First-principles data

r2SCAN+U gives Cr₃O₄ (space group I4₁/amd, tetragonal) a shortest Cr–O bond length of 1.99 Å. r2SCAN+rVV10 gives TaS₃ (space group P2₁/m, monoclinic) (T = 600 K) a median heat-carrier MFP of 49 nm, a median group velocity of heat-carrying phonons of 2.6 km/s and a median heat-carrier lifetime of 17 ps. r²SCAN predicts that Ti₈Si (space group I4/mmm, tetragonal) has a shortest Ti–Si bond length of 2.78 Å and a distance between nearest titanium atoms of 2.78 Å. r²SCAN gives La₃CuAu₃ (space group Imm2, orthorhombic) an average Bader charge of La of 1.52 e, an average Bader charge of Cu of -0.48 e and an average Bader charge of Au of -1.36 e. r2SCAN with HSE06 band edges gives a substitutional iron impurity at the germanium site (FeGe) in CaGe₂O₅ (space group P-1, triclinic) (at (0, 0, 0.5) on the 1b Wyckoff position) a free-to-bound emission linewidth at room temperature (hole capture in charge state -1) of 0.65 eV. r2SCAN+rVV10 gives CsInSnBr₄ (space group I4mm, tetragonal) an ab-plane effective electron mass of 0.19 m₀ and an electron m* (∥ c) of 15 m₀. r²SCAN predicts that SrCaNi₂In₄ (space group Amm2, orthorhombic) has a real part of the relative permittivity at 633 nm of 0.61 and an ε″(633 nm) of 17. PBEsol+DMFT gives HfTiFe₄Al₂ (space group P4/nmm, tetragonal) (SL with (m, n) = (2, 2)) a largest long-lived d-shell local moment in the paramagnetic state of 0.474 μB, a largest unscreened (instantaneous) d-shell local moment of 1.742 μB and an effective mass enhancement of 1.536. r2SCAN+rVV10 and r2SCAN gives ZnGa₂TeSe₃ (space group P1, triclinic) a strongest IR peak position of 231 1/cm, a highest infrared intensity among the vibrational modes of 211 km/mol, an IR intensity summed over all modes of 1307 km/mol and a highest polar LO phonon frequency of 268 1/cm. HSE06 + spin-orbit coupling gives In5As3Se3 (space group Pmm2) a S_undoped(600 K) of -585 μV/K and a S_undoped(900 K) of -393 μV/K. r2SCAN+rVV10 gives InSiTe₃ (space group P-31m, trigonal) a principal component of the electric field gradient at the tellurium site of 31.5 ×10²¹ V/m² and an EFG asymmetry parameter η at the Te site of 0.01. r2SCAN+U gives AlCr₂VO₆ (space group R3, rhombohedral) a Curie-Weiss temperature θCW of -56 K. r2SCAN with HSE06 band edges gives interstitial oxygen (Oᵢ) in Ba₄Zr₃O₁₀ (space group I4/mmm, tetragonal) (in the growth environment that most promotes this defect) (remark: further charges may be stable) a defect formation energy with EF halfway between the VBM and CBM of 1.38 eV. HSE06 gives SrGaN (space group P4/nmm, tetragonal) a calculated E_gap of 0.0 eV. r²SCAN gives Na₄Ce₃NpS₈ (space group R-3m, rhombohedral) a spacing between the uppermost valence band and the next one of like spin of 0.00 eV and an energy separation between the spin-up and spin-down valence-band maxima of 2.15 eV. r2SCAN+rVV10 predicts that K(110) on Mg-ended KMgF3(001) (cubic perovskite structure) has a film–substrate separation of 2.18 Å. r²SCAN gives Nb₂VIr₉ (space group P4/mmm, tetragonal) an avg. Bader vol. (Nb) of 10.9 Å^3, an avg. Bader vol. (V) of 8.6 Å^3 and an avg. Bader vol. (Ir) of 15.9 Å^3. Experimentally, GaSb (F-43m) has a surface ionisation energy of 4.8 eV (photoemission threshold). HSE06 gives a (001) slab of GaSb (space group P4₂/mnm, tetragonal) (film 6.5 angstroms in thickness) a surface ionization potential of 5.0 eV. r2SCAN+rVV10 predicts that a cubic TaC(100)/cubic TiN(100) junction has an ideal work of separation (W_sep) of 3.34 J/m^2, a shortest distance across the interface of 2.17 Å and a ΔΦ (film relative to the substrate) of 1.01 eV. r2SCAN+rVV10 gives Cs₃KAg₂Sb₂ (space group Pm, monoclinic) a stiffness coefficient c44 of 13.8 GPa, a stiffness coefficient c55 of 9.7 GPa, a stiffness coefficient c66 of 6.3 GPa, a stiffness coefficient c15 of -4.0 GPa, a stiffness coefficient c25 of 4.3 GPa and a stiffness coefficient c35 of 1.0 GPa. r²SCAN gives TiW₃ (space group Fm-3m, cubic) a stiffness coefficient c11 of 398 GPa, a stiffness coefficient c12 of 195 GPa and a stiffness coefficient c44 of 82.1 GPa. HSE06 + spin-orbit coupling gives wurtzite BAs (space group P63mc) an intrinsic carrier density at 900 K of 1.4e+15 cm^-3. HSE06 predicts that a substitutional chlorine impurity at the selenium site (ClSe) in In₃AsSe₃ (space group Cm, monoclinic) (2a position with (x, y, z) = (0.18, 0, 0.09)) has a (+/0) CTL above the VBM of 0.89 eV and a (+/0) CTL below the CBM of 0.01 eV. r2SCAN+rVV10 gives RuNiCuAl₃ (space group Amm2, orthorhombic) a near-Fermi-level density of states (DOS, window half-width ≈ 0.2 eV) of 0.495 states/eV per atom.